We ran PBEsol on Rb2 S4 Se1 Te1 (space group P1) and found that its average volume per atom is 30.4 Å^3/atom. When YWFe6Co5 (space group Imm2) is calculated with r2SCAN, the mean net atomic charge of Y from Bader analysis is 1.71 e, the mean net atomic charge of W from Bader analysis is 0.22 e, the mean net atomic charge of Fe from Bader analysis is -0.09 e and the mean net atomic charge of Co from Bader analysis is -0.27 e. When the 237Np Mössbauer spectrum of potassium neptunium plutonium selenide (K2NpPuSe4) (space group P2/m) is calculated with r²SCAN+rVV10, the Np isomer shift relative to NpAl2 is 23 mm/s. When C30H24CuN6O10S2 (space group P-1) is calculated with r²SCAN+rVV10, the electron effective mass in a direction tilted 10 degrees from the a axis is 36 m₀. When chalcopyrite copper thiogallate is calculated with r2SCAN, the second-order elastic constant C11 is 117 GPa, the second-order elastic constant C12 is 68.5 GPa, the second-order elastic constant C13 is 70.2 GPa, the second-order elastic constant C33 is 120 GPa, the second-order elastic constant C44 is 54.4 GPa and the second-order elastic constant C66 is 54.8 GPa. When vanadium oxide (V8O) (space group P4_2/mnm) is calculated with r²SCAN+D3(BJ), the average volume per atom is 12.2 Å^3/atom. When the V-Mn compound VMn2 (space group P-3m1) is calculated with r2SCAN, the formation energy from the elements is -0.09 eV atom⁻¹. When scandium manganese cobalt boride (ScMnCoB2) (space group I-4m2) is calculated with r²SCAN+SOC, the orbital moment of Co for c-axis magnetisation is 0.047 Bohr magnetons and the cobalt orbital moment m_orb for S ∥ a is 0.039 Bohr magnetons.